{"compound": "Y2PtZn", "space_group": "P4/mmm", "method": "r2SCAN", "cell volume V (Z = 1) [Å³]": 87.53, "volume per atom [Å³]": 21.88}
{"compound": "Bi12NiTa3O28", "space_group": "P1", "method": "HSEsol", "cell volume V [Å³]": 621.7, "number of formula units Z": 1}